Simulation summary

Compound  Symmetry  Theory  Result
NiPd4Pt3  #139  r2SCAN meta-GGA  mean atoms-in-molecules (AIM) charge on Ni 0.46 e; mean atoms-in-molecules (AIM) charge on Pd 0.05 e; mean atoms-in-molecules (AIM) charge on Pt -0.22 e
HgAl2Se3  C2/m  r²SCAN+rVV10  mean atoms-in-molecules (AIM) charge on Hg -0.13 e; mean atoms-in-molecules (AIM) charge on Al 2.19 e; mean atoms-in-molecules (AIM) charge on Se -1.42 e